At the DFT-HSE06 level, Cs2GeSe3(11-1) in #12 (Cs termination above Se, from the bulk band edges) shows a surface electron affinity χ of 2.13 eV. According to DFT-r2SCAN, ordered AgGaTe0.5S1.5(001) in #5 (S termination above Ga, from the bulk band edges) has a surface electron affinity χ of 4.70 eV. According to r2SCAN+rVV10, the (110) surface of Ag2In2Te3S in C2 (ending in Ag over Te, from the bulk band edges) has a surface electron affinity χ of 4.70 eV. According to DFT-r2SCAN, ZnCu2SiTe2S2(110) in #5 (a half-occupied layer of Zn termination above Te, from the bulk band edges) has a surface electron affinity χ of 3.39 eV. At the r2SCAN+rVV10 level, stannite HgCu2SiTe4(110) in #121 (a half-occupied layer of Cu termination above Te, from the bulk band edges) shows a surface electron affinity χ of 4.68 eV. According to DFT-HSE06, YOF(100) in #62 (F termination above Y, from the bulk band edges) has a surface electron affinity χ of 1.35 eV. At the DFT-HSE06 level, the (11-20) surface of CsKCd2P2 in P-3m1 (4.4 Å film) shows a surface electron affinity χ of 1.04 eV. According to r2SCAN+U, the (20-1) surface of Ag2CuFeF7 in C2/c (ending in half a plane of F over F and F, from the bulk band edges) has a surface electron affinity χ of 5.08 eV. According to DFT-HSE06, Co3S4(111) in #227 (a half-occupied layer of Co termination above S, from the bulk band edges) has a surface electron affinity χ of 5.23 eV. At the r2SCAN+rVV10 level, the (100) surface of Sb4(P2Se6)3 in P21/c (ending in 2 Se over Se, from the bulk band edges) shows a surface electron affinity χ of 3.96 eV. According to DFT-r2SCAN, TaYSr2O6(110) in #87 (O termination above YTaO2, from the bulk band edges) has a surface electron affinity χ of 1.43 eV. According to DFT-HSE06, ordered In1.5Al0.5O3(10-11) in #148 (a half-occupied layer of In termination above O and InO2, from the bulk band edges) has a surface electron affinity χ of 4.12 eV. According to DFT-HSE06, SrTiB2O6(10-14) in #148 (O termination above O and B, from the bulk band edges) has a surface electron affinity χ of 3.09 eV. At the DFT-r2SCAN level, ZrSrN2(10-17) in #166 (a half-occupied layer of Sr termination above N, from the bulk band edges) shows a surface electron affinity χ of 1.76 eV. According to HISS, AlCuSSe(010) in #9 (15.3 Å thick) has a surface electron affinity χ of 3.38 eV. At the r2SCAN+rVV10 level, SnSrS2(100) in #14 (S termination above Sn and S, from the bulk band edges) shows a surface electron affinity χ of 4.09 eV. At the r2SCAN+rVV10 level, ordered PbSn2S1.5Se1.5(10-10) in #164 (7.2 Å thick) shows a surface electron affinity χ of 4.35 eV. According to r2SCAN+D3(BJ), the (001) surface of Ca3VN3 in Cmcm (10.0 Å film) has a surface electron affinity χ of 2.29 eV. At the DFT-r2SCAN level, AgYSe2(11-20) in #164 (12.1 Å thick) shows a surface electron affinity χ of 3.65 eV. According to DFT-r2SCAN, Ba5Bi2O11(001) in #5 (a half-occupied layer of O termination above Ba, O and 2 O, from the bulk band edges) has a surface electron affinity χ of 1.61 eV. At the r2SCAN+rVV10 level, CuP15(1-10) in #2 (2 P termination above P, from the bulk band edges) shows a surface electron affinity χ of 4.01 eV. At the DFT-HSE06 level, Mg2OS(101) in #59 (S termination above MgO, from the bulk band edges) shows a surface electron affinity χ of 2.23 eV. At the DFT-PBEsol level, the (010) surface of AuAlS2 in P2/c (7.1 Å film) shows a surface electron affinity χ of 3.89 eV. According to DFT-r2SCAN, RhScZnO4(011) in #74 (a half-occupied layer of Sc termination above Zn, from the bulk band edges) has a surface electron affinity χ of 2.07 eV. According to HSE06+D3(BJ), a 2D sheet of AuLaSTe in #166 (2-layer slab) (remark: doubtful) has a surface electron affinity χ of 4.90 eV. At the DFT-r2SCAN level, CsNS2O4F2(001) in #14 (F termination above O, from the bulk band edges) shows a surface electron affinity χ of 1.45 eV. At the DFT-r2SCAN level, SrB12H12(10-10) in #159 (H termination above a half-occupied layer of H, BH and BH, from the bulk band edges) shows a surface electron affinity χ of 1.67 eV. At the DFT-r2SCAN level, the (103) surface of Sc2S3 in Fddd (ending in Sc2S3 over Sc2S3, from the bulk band edges) shows a surface electron affinity χ of 4.44 eV. According to vdW-DF3-opt2, Zn2HgTe3(010) in #44 (13.2 Å thick) has a surface electron affinity χ of 4.29 eV. At the LAK level, Bi2AgS3Cl(010) in #11 (7.9 Å thick) shows a surface electron affinity χ of 4.09 eV. According to DFT-HSE06, WY6O12(21-34) in #148 (2 O termination above Y6WO8, from the bulk band edges) has a surface electron affinity χ of 1.84 eV. According to HSE06@PBE, a 2D sheet of PbI2 (isotropic in-plane strain of -1%) has an electron affinity χ of 3.59 eV.